First-principles data

Task: estimate the r²SCAN+rVV10 result for PbZrO4 [Cmmm, orthorhombic].
Answer: unit-cell volume (Z = 2) 160.3 Å³

Task: estimate the r²SCAN result for NiPd3Zn [I4mm, tetragonal].
Answer: conventional cell volume (Z = 2) 137.4 Å³

Q: What does r²SCAN give for ScHfGa4 [Immm, orthorhombic]?
A: The unit cell volume (12 atoms) is 205.8 Å³.

Task: estimate the r²SCAN+rVV10 result for CsRbAg2I4 [I222, orthorhombic].
Answer: unit cell volume 667.8 Å³, number of formula units Z 2 and volume per atom 41.74 Å³